N_O in Hf2ON2 [I4/mmm] was studied in r²SCAN with HSE06 band edges, where its ZPL energy for electron capture by the 0 charge state equals 2.15 eV, its structural relaxation energy after a defect of charge 0 captures an electron equals 0.73 eV, its average phonon energy ⟨ħω⟩ for electron trapping at a defect of charge 0 equals 50 meV, its lower-bound estimate of the Huang–Rhys parameter S for electron trapping in charge state 0 equals 14.7 and its peak photon energy emitted if electron capture by the 0 charge state is radiative equals 1.42 eV.

CsRhUS3 [Cmcm] was studied in r²SCAN+rVV10, where its magnetic moment equals 0.00 μB/atom.

Within HSE06, with r²SCAN's spin-orbit correction, Mg2CdWO6 [R3] is found to have a calculated photodiode Eg of 4.17 eV.

Sc2Se [P-3m1] was studied in DFT-r2SCAN, where its formation energy per atom equals -1.16 eV atom⁻¹.

the In0.4375Ga0.5625Sb/InAs0.6875Sb0.3125 heterojunction on a (001) InAs0.625Sb0.375 substrate was studied in HSE06 + SOC (remark: a layer has next to no gap), where its conduction-band edge of InAs0.6875Sb0.3125 above that of In0.4375Ga0.5625Sb equals -0.593 eV, its valence-band edge of In0.4375Ga0.5625Sb above that of InAs0.6875Sb0.3125 equals 0.303 eV, its calculated band gap of In0.4375Ga0.5625Sb equals 0.258 eV and its calculated band gap of InAs0.6875Sb0.3125 equals -0.032 eV.

Ti10CrBi4Sb [I422] was studied in DFT-r2SCAN, where its principal EFG component Vzz at the Cr site equals 2.82 ×10²¹ V/m², its quadrupole asymmetry parameter for chromium equals 0.00, its absolute value of eQV_zz/h at the chromium nucleus equals 10.2 MHz, its highest nuclear quadrupole resonance frequency of chromium equals 5.11 MHz, its principal EFG component Vzz at the Bi site equals 31.0 ×10²¹ V/m² and its quadrupole asymmetry parameter for bismuth equals 0.72.

Within r²SCAN+rVV10 with HSE06 band edges, V_Al in silver aluminum ditelluride [I-42d] (under the most favorable growth conditions for the defect) is found to have an E_f(q = -3, EF = E_VBM) of 4.44 eV.

Within r²SCAN+rVV10, SrCuPS4 [I-4] is found to have an energy above hull (E_hull) of 114 meV per atom, a cohesive energy per atom of 4.06 eV atom⁻¹ and a theoretical density of 3.07 g/cm^3.

Within r²SCAN+rVV10, C10H20CaN2O8S2 [P-1] is found to have a bulk modulus of 23 GPa.

Zn2SnGeAs4 [I-4] (600 K) was studied in DFT-r2SCAN, where its cutoff frequency for 50% of the phonon heat transport equals 42 cm-1 and its cutoff frequency for 90% of the phonon heat transport equals 103 cm-1.

silver tetraiodocadmate [I-42m] (ε_biax = +2.4% in the (100) plane, all other strains zero) was studied in DFT-PBEsol (remark: without LO-TO splitting), where its highest Γ-point phonon frequency equals 139 cm-1.

Within HISS, AlNbO4 [F-43m] (on the lattice of AlVO4) is found to have a calculated band-gap energy of 7.45 eV.